Q: What does r²SCAN+rVV10 give for Zr<sub>4</sub>MnTe<sub>8</sub> [C2/m, #12]?
A: The elastic constant (C11) is 65.1 GPa, the elastic constant (C12) is 22.7 GPa, the elastic constant (C13) is 23.2 GPa, the elastic constant (C22) is 90.9 GPa, the elastic constant (C23) is 22.4 GPa and the elastic constant (C33) is 91.7 GPa.

Task: estimate the r²SCAN+rVV10 result for C<sub>6</sub>H<sub>14</sub>Cl<sub>6</sub>N<sub>2</sub>Pt [R-3m, #166].
Answer: elastic constant (C11) 33.1 GPa, elastic constant (C12) 13.3 GPa, elastic constant (C13) 10.8 GPa, elastic constant (C33) 60.2 GPa, elastic constant (C44) 7.1 GPa and elastic constant (C14) -4.5 GPa

Task: estimate the r²SCAN result for CuRh<sub>4</sub>Zr<sub>5</sub> [P4/mmm, #123].
Answer: elastic constant (C11) 200 GPa, elastic constant (C12) 164 GPa, elastic constant (C13) 133 GPa, elastic constant (C33) 218 GPa, elastic constant (C44) 39.7 GPa and elastic constant (C66) 45.9 GPa

Task: estimate the r²SCAN result for SrRu2Ga2C [P4/mmm].
Answer: elastic constant (C11) 331 GPa, elastic constant (C12) 116 GPa, elastic constant (C13) 57.9 GPa, elastic constant (C33) 184 GPa, elastic constant (C44) 81.1 GPa and elastic constant (C66) 128 GPa

Task: estimate the r²SCAN result for CaCuSe<sub>2</sub>O<sub>6</sub> [C2/c, #15].
Answer: elastic constant (C46) 14.0 GPa

Q: What does r²SCAN give for CuSnS<sub>2</sub>O<sub>8</sub> [P-1, #2]?
A: The elastic constant (C24) is 4.6 GPa, the elastic constant (C25) is 7.1 GPa, the elastic constant (C26) is 4.3 GPa, the elastic constant (C34) is 17.7 GPa, the elastic constant (C35) is 12.0 GPa and the elastic constant (C36) is 3.3 GPa.

Task: estimate the r²SCAN result for Nb<sub>4</sub>TaSb<sub>4</sub> [I4/m, #87].
Answer: elastic constant (C16) 7.5 GPa

Task: estimate the r²SCAN+U+rVV10 result for CoTl<sub>2</sub>Br<sub>4</sub> [P2<sub>1</sub>/m, #11].
Answer: elastic constant (C46) -2.0 GPa